tetragonal ordered Mg$_{0.25}$Hg$_{0.5}$Cd$_{0.25}$Te (I$\bar{4}$2m), point defect Pm$_{Hg}$ by hybrid DFT (HSE06) (remark: 4f levels left out) → transition level ε(+/0) measured from the VBM 1.11 eV, transition level ε(+/0) measured down from the CBM 0.00 eV